Simulation summary

Task: estimate the r2SCAN+rVV10 result for BaRuInP (space group P4/nmm).
Answer: unit cell volume 202.6 Å³ and number of formula units Z 2

Task: estimate the PET-OMAD-S (machine-learned potential) result for Mg2Ga (space group P-62m).
Answer: unit cell volume (Z = 3) 176.9 Å³

Task: estimate the rev-vdW-DF2 result for K4IBrCl2F4 (space group Amm2).
Answer: unit cell volume 581.7 Å³ and number of formula units Z 2

Task: estimate the PET-MAD-S 1.6 (machine-learned potential) result for NaAu₃S₂ (space group C2/m).
Answer: unit cell volume (24 atoms) 563.2 Å³

Q: What does r2SCAN+rVV10 give for VBSeS₃ (space group P-1)?
A: The unit cell volume (24 atoms) is 441.8 Å³.

Q: What does PBEsol give for TiRh₂Al₃ (space group P4/mmm)?
A: The unit cell volume is 84.34 Å³, the number of atoms in the cell is 6 and the volume per atom is 14.06 Å³.

Q: What does LDA give for AlB2-type TiB₂ (space group P6/mmm)?
A: The unit cell volume is 24.47 Å³ and the number of atoms in the cell is 3.

Q: What does PBEsol give for InAu₂Bi (space group Pmmn)?
A: The unit cell volume is 187.9 Å³ and the number of atoms in the cell is 8.

Task: estimate the r2SCAN+U result for Cu₂Cd(SeO₃)₂Cl₂ (space group C2/c).
Answer: unit cell volume 803.9 Å³ and number of atoms in the cell 52

Q: What does r2SCAN give for Zn6Te5O (space group Pm)?
A: The unit cell volume is 304.7 Å³ and the number of formula units Z is 1.

Q: What does PBEsol give for LuYGa2O6 (space group Imm2)?
A: The unit cell volume is 218.1 Å³ and the number of formula units Z is 2.

Q: What does PBEsol give for Sc₂Al₅InO₁₂ (space group R3)?
A: The unit cell volume (hexagonal axes) is 578.9 Å³ and the number of formula units Z is 3.

Q: What does r2SCAN+U give for GaAs₃O₉ (space group C2/c)?
A: The unit cell volume is 711.4 Å³ and the number of atoms in the cell is 52.

Task: estimate the r2SCAN result for Zr5Al4 (space group P63/mcm).
Answer: unit cell volume (Z = 2) 357.3 Å³ and volume per atom 19.85 Å³

Task: estimate the revPBE+D3(BJ) result for In₂PAs (space group P-4m2).
Answer: unit cell volume 106.1 Å³, number of formula units Z 1 and volume per atom 26.53 Å³

Q: What does HSE06 give for CaCuP (space group P6₃/mmc)?
A: The unit cell volume (Z = 2) is 111.5 Å³.